Calculated properties

Crystal & Symmetry & Method & R2SCAN gap with the coupling [eV] \\
\hline
ScNbRh$_2$Bi$_2$ & Pmn2$_1$ & r2SCAN with spin–orbit coupling & 0.57 \\
CsAsF$_6$ & R$\bar{3}$ & r2SCAN with spin–orbit coupling & 6.78 \\
FrAsS$_3$ & Immm & r2SCAN with spin–orbit coupling & 1.68 \\
CaInNbO5 & C2/c & r2SCAN with spin–orbit coupling & 3.18 \\